Within r²SCAN+U, nickel ultraphosphate in P2₁/c, #14 is found to have a bulk modulus of 36 GPa.